Sr3Ce2ThP6 [C2/m] by r²SCAN+rVV10 => ΔE_hull 1 meV atom⁻¹, cohesive energy of the solid 5.06 eV/atom, calculated density 4.96 g/cm3, formation energy E_f calculated with spin–orbit coupling (SOC) -1.547 eV/atom
Sn(SCN)F [Pnma] by r²SCAN+rVV10 and r²SCAN => ν of the strongest IR band 2147 cm^-1, highest infrared intensity among the vibrational modes 1067 km/mol, ΣI_IR 3279 km/mol, highest LO frequency of the IR-active modes 2176 cm^-1
orthorhombic Ba3Al2N4 [Pnna, no. 52] by r²SCAN => phonon contribution to the Helmholtz free energy (T = 50 K) 58 meV atom⁻¹, phonon contribution to the Helmholtz free energy (T = 100 K) 55 meV atom⁻¹, phonon contribution to the Helmholtz free energy (T = 200 K) 41 meV atom⁻¹, phonon contribution to the Helmholtz free energy (T = 298 K) 19 meV atom⁻¹, phonon contribution to the Helmholtz free energy (T = 600 K) -86 meV atom⁻¹, phonon contribution to the Helmholtz free energy (T = 1000 K) -281 meV atom⁻¹
hexagonal ScGaAlN3 [P63mc, no. 186] by PET-MAD-S 1.6 (machine-learned potential) => modulus of rigidity (Hill average) 77.42 GPa, isotropic Young's modulus in the Voigt–Reuss–Hill (VRH) scheme 202.2 GPa, elastic tensor component C11 297.1 GPa, elastic tensor component C12 115.1 GPa, elastic tensor component C13 111.7 GPa, elastic tensor component C33 291.0 GPa
monoclinic Cs3La2DyTe6 [C2/m, no. 12] by HSE06 (remark: 4f levels left out) => theoretical minimum direct band gap 2.53 eV, theoretical electronic band gap Eg with SOC included 1.84 eV, theoretical lowest direct bandgap including spin-orbit interaction 2.42 eV
monoclinic AgCr(SO4)2 [C2/m, no. 12] by r²SCAN+U => net magnetization 0.00 μB per atom
Ba2ZnGe2OS6 [P-421m], electrons by HSE06 + spin-orbit coupling => Seebeck coefficient S at T = 300 K and doping concentration 1e+18 cm⁻³ -337 uV/K, Seebeck coefficient S at T = 300 K and doping concentration 1e+19 cm⁻³ -154 uV/K, Seebeck coefficient S at T = 300 K and doping concentration 1e+20 cm⁻³ -44 uV/K
tetragonal Ca3AgSn12 [P4/mmm, no. 123] by r²SCAN => DOS(EF) (with SOC) 0.38 per eV per atom
rhombohedral SrNbO3 [R-3c, no. 167] by r²SCAN => average Bader charge of Sr 1.63 e, average Bader charge of Nb 2.48 e, average Bader charge of O -1.37 e
chalcopyrite NaPN2 [I-42d] by r²SCAN => Kurtz–Perry effective second-harmonic generation coefficient dKP 3.27 pm/V, largest nonlinear optical coefficient d with fundamental and second harmonic polarised in the same direction 4.46 pm/V, nonlinear optical Miller delta δM 0.152 pm/V
rhombohedral Rb3La3HfS8 [R-3m, no. 166] by r²SCAN+rVV10 => electron effective mass m* 0.72 mₑ
K2AuInCl6 [P1] by r²SCAN+rVV10 => E_f -1.55 eV/atom
Cd(0001) on MgCO3(10−14) (calcite structure) by r²SCAN+rVV10 (remark: this method failed a lab check: a work of adhesion's change between two substrates) => reversible work per unit area to separate the interface into two free surfaces 0.340 J m⁻², Wad (capped at 2γ_metal) 0.341 J m⁻², wetting angle 105 °
hexagonal Hg3AsS4Cl [P63mc, no. 186] by r²SCAN => ΔE_hull 11 meV atom⁻¹, cohesive energy of the solid 2.26 eV/atom, calculated density 6.17 g/cm3, formation energy E_f calculated with spin–orbit coupling (SOC) -0.334 eV/atom
tetragonal MgNiRh2C [P4/mmm, no. 123] by r²SCAN => unscreened plasma frequency 2.07 eV, r.m.s. Fermi speed 4.27 ×10⁵ m/s, resistivity–mean free path product (ρλ) 54.9 ×10⁻¹⁶ Ω m², ħω_p,min 1.91 eV, max. plasma freq. 2.37 eV, figure of merit ρλ along the optimal transport axis 52.5 ×10⁻¹⁶ Ω m²
triclinic K2GeSe2S [P-1, no. 2] by r²SCAN+rVV10 shifted to the HSE06 gap => real part of the refractive index at 589 nm with the electric field 10° off the a axis 2.01, RI at 589 nm (33° from the c axis) 2.16, refractive index for 589 nm light polarised at an angle of 36° to the b-axis 2.23